DFT results

r²SCAN run on NaCl3 (Pm-3n) finished: average QTAIM atomic volume of Na = 9.2 Å3, average QTAIM atomic volume of Cl = 24.1 Å3
r²SCAN run on scandium tellurate (Sc2TeO6) (P321) finished: average QTAIM atomic volume of Sc = 8.6 Å3, average QTAIM atomic volume of Te = 8.2 Å3, average QTAIM atomic volume of O = 13.5 Å3
r²SCAN run on La2Ni2Ge2C (C2/m) finished: average QTAIM atomic volume of La = 21.9 Å3, average QTAIM atomic volume of Ni = 14.4 Å3, average QTAIM atomic volume of Ge = 22.4 Å3, average QTAIM atomic volume of C = 13.2 Å3
r²SCAN run on Sc5RuPt4 (P4/mmm) finished: average QTAIM atomic volume of Sc = 10.0 Å3, average QTAIM atomic volume of Ru = 23.2 Å3, average QTAIM atomic volume of Pt = 25.1 Å3
r²SCAN run on ZnHfTeO6 (P-31c) finished: average QTAIM atomic volume of Zn = 9.7 Å3, average QTAIM atomic volume of Hf = 10.0 Å3, average QTAIM atomic volume of Te = 8.4 Å3, average QTAIM atomic volume of O = 13.1 Å3
r²SCAN run on ScPdZn (I4mm) finished: average QTAIM atomic volume of Sc = 10.8 Å3, average QTAIM atomic volume of Pd = 22.0 Å3, average QTAIM atomic volume of Zn = 16.9 Å3
r2SCAN+rVV10 run on triclinic H3BO3 (P-1) finished: average QTAIM atomic volume of H = 1.5 Å3, average QTAIM atomic volume of B = 1.5 Å3, average QTAIM atomic volume of O = 17.0 Å3
r²SCAN run on MnPd5Au2 (I4/mmm) finished: average QTAIM atomic volume of Mn = 10.9 Å3, average QTAIM atomic volume of Pd = 15.5 Å3, average QTAIM atomic volume of Au = 17.9 Å3
r²SCAN run on RaCe2MnS5 (I4/mcm) finished: average QTAIM atomic volume of Ra = 29.5 Å3, average QTAIM atomic volume of Ce = 19.8 Å3, average QTAIM atomic volume of Mn = 13.1 Å3, average QTAIM atomic volume of S = 27.8 Å3
r²SCAN run on Y3CoAg2 (Cmmm) finished: average QTAIM atomic volume of Y = 16.8 Å3, average QTAIM atomic volume of Co = 25.7 Å3, average QTAIM atomic volume of Ag = 29.3 Å3
r²SCAN run on ErRe2 (P63/mmc) finished: average QTAIM atomic volume of Er = 14.3 Å3, average QTAIM atomic volume of Re = 20.2 Å3
r²SCAN run on RbK(OH)Cl (P21/m) finished: average QTAIM atomic volume of Rb = 27.4 Å3, average QTAIM atomic volume of K = 21.6 Å3, average QTAIM atomic volume of O = 20.8 Å3, average QTAIM atomic volume of H = 3.8 Å3, average QTAIM atomic volume of Cl = 37.8 Å3
r2SCAN+rVV10 run on CsLiCd2Cl6 (C2/c) finished: average QTAIM atomic volume of Cs = 38.4 Å3, average QTAIM atomic volume of Li = 3.7 Å3, average QTAIM atomic volume of Cd = 18.4 Å3, average QTAIM atomic volume of Cl = 34.5 Å3
r²SCAN run on NbNi15Ge4 (P4/mmm) finished: average QTAIM atomic volume of Nb = 11.8 Å3, average QTAIM atomic volume of Ni = 10.9 Å3, average QTAIM atomic volume of Ge = 12.5 Å3
r2SCAN+U+rVV10 run on Fe2PdBr6Cl2 (P-3) finished: average QTAIM atomic volume of Fe = 12.3 Å3, average QTAIM atomic volume of Pd = 16.4 Å3, average QTAIM atomic volume of Br = 33.4 Å3, average QTAIM atomic volume of Cl = 33.9 Å3
r²SCAN run on KScGe2O6 (C2/c) finished: average QTAIM atomic volume of K = 17.0 Å3, average QTAIM atomic volume of Sc = 8.5 Å3, average QTAIM atomic volume of Ge = 7.8 Å3, average QTAIM atomic volume of O = 15.1 Å3
r2SCAN+rVV10 run on MnPdO6 (P1) finished: average QTAIM atomic volume of Mn = 6.2 Å3, average QTAIM atomic volume of Pd = 10.7 Å3, average QTAIM atomic volume of O = 12.5 Å3
r²SCAN run on Y3PtAl3 (C2/m) finished: average QTAIM atomic volume of Y = 17.7 Å3, average QTAIM atomic volume of Pt = 36.0 Å3, average QTAIM atomic volume of Al = 24.3 Å3
r²SCAN run on CePtAl (Pnma) finished: average QTAIM atomic volume of Ce = 20.5 Å3, average QTAIM atomic volume of Pt = 32.0 Å3, average QTAIM atomic volume of Al = 10.4 Å3
r²SCAN run on Sc3MgCu8 (P3m1) finished: average QTAIM atomic volume of Sc = 11.6 Å3, average QTAIM atomic volume of Mg = 6.2 Å3, average QTAIM atomic volume of Cu = 16.7 Å3
r2SCAN+rVV10 run on Cs2RbInAs2 (Ibam) finished: average QTAIM atomic volume of Cs = 42.7 Å3, average QTAIM atomic volume of Rb = 28.0 Å3, average QTAIM atomic volume of In = 22.5 Å3, average QTAIM atomic volume of As = 44.0 Å3
r²SCAN run on BaSrLaBiO6 (P-1) finished: average QTAIM atomic volume of Ba = 23.6 Å3, average QTAIM atomic volume of Sr = 18.0 Å3, average QTAIM atomic volume of La = 18.1 Å3, average QTAIM atomic volume of Bi = 12.6 Å3, average QTAIM atomic volume of O = 15.5 Å3
r²SCAN run on Pd3CrSe4 (P-43m) finished: average QTAIM atomic volume of Pd = 21.7 Å3, average QTAIM atomic volume of Cr = 10.7 Å3, average QTAIM atomic volume of Se = 29.6 Å3
r²SCAN run on K2Cr2PuS6 (C2/m) finished: average QTAIM atomic volume of K = 21.7 Å3, average QTAIM atomic volume of Cr = 10.0 Å3, average QTAIM atomic volume of Pu = 18.7 Å3, average QTAIM atomic volume of S = 28.7 Å3